DFT results

compound & space group & functional & result \\
\hline
Bi$_2$GeTe$_4$ & R-3m, #166 & r2SCAN+rVV10 & volume of the unit cell (hexagonal axes, Z = 3) 689.0 Å³ \\
Ga$_2$NAs & P-4m2, #115 & PET-OMat-S (machine-learned potential) & unit cell volume 68.52 Å³; number of atoms in the cell 4 \\
manganese thallium sulfide Mn$_2$TlS$_2$ & I4/mmm, #139 & DFT (LDA) & conventional cell volume (10 atoms) 167.9 Å³; volume per atom 16.79 Å³ \\
LiY3As2Se2 & R-3m & DFT-HSE06 & cell volume (hexagonal axes) 573.1 Å³; number of atoms in the cell 24; volume per atom 23.88 Å³ \\
GaV$_2$C MAX phase & - & PET-MAD-S 1.6 (machine-learned potential) & unit cell volume 94.14 Å³; number of formula units Z 2 \\
cesium thorium telluride Cs$_2$ThTe$_3$ & C2/m, #12 & r2SCAN+rVV10 & unit cell volume (24 atoms) 1079 Å³; volume per atom 44.96 Å³ \\
In2GaAlO6 & Cm & DFT-r2SCAN & cell volume (20 atoms) 232.5 Å³ \\
Mo$_3$TaS$_6$Se$_2$ & Pm, #6 & GFN1-xTB (tight binding) & unit cell volume 214.3 Å³; number of formula units Z 1 \\